Calculated properties

According to LAK, Y4CaSrO8 [F-43m, No. 216] has a unit cell volume of 934.5 Å³, a number of formula units Z of 4 and a volume per atom of 16.69 Å³.